With PET-MAD-S 1.6+D3(BJ) (machine-learned potential), we obtain for ZnN2O6 (space group Pa-3) a volume of the conventional unit cell (Z = 4) of 411.7 Å³.

With r2SCAN meta-GGA, we obtain for Sr5Sn2 (space group C2/c) a volume of the conventional unit cell (28 atoms) of 1186 Å³.

Calculations on KXe34F (space group P-6m2, No. 187) with rev-vdW-DF2 yield a volume of the conventional unit cell of 2022 Å³, a number of atoms in the cell of 36 and a volume per atom of 56.18 Å³.

With HSE06+D3, we obtain for sodium tungstate (Na2WO4) (space group Fd-3m, No. 227) a volume of the conventional unit cell of 730.8 Å³ and a number of atoms in the cell of 56.

With r²SCAN+rVV10, we obtain for Ba2YO3 (space group P-3m1, No. 164) a volume of the conventional unit cell of 107.0 Å³ and a number of formula units Z of 1.

With DFT (PBEsol), we obtain for NiPd3InBi (space group P3m1, No. 156) a volume of the conventional unit cell of 99.23 Å³ and a number of formula units Z of 1.

Calculations on NaRbAu2 (space group Fm-3m, No. 225) with DFT (PBEsol) yield a volume of the conventional unit cell of 416.0 Å³, a number of formula units Z of 4 and a volume per atom of 26.00 Å³.

Calculations on 2H-gold with DFT (PBE) yield a volume of the conventional unit cell (2 atoms) of 36.84 Å³ and a volume per atom of 18.42 Å³.